| compound | space group | functional | lowest optical phonon at the zone centre (negative if imaginary) [cm⁻¹] |
|---|---|---|---|
| Ta$_2$AlC | R3m, no. 160 | PBEsol | 138.6 |